{"compound": "CaY3Ir8", "space_group": "R3m, No. 160", "method": "r2SCAN meta-GGA", "modulus of rigidity [GPa]": 83.2, "Young's modulus [GPa]": 220, "Poisson's ratio σ": 0.32, "D_calc [g/cm³]": 14.3, "bulk modulus [GPa]": 205, "universal anisotropy": 0.18}
{"compound": "Zr6ZnO", "space_group": "P-1", "method": "r2SCAN meta-GGA", "modulus of rigidity [GPa]": 52, "Young's modulus [GPa]": 135}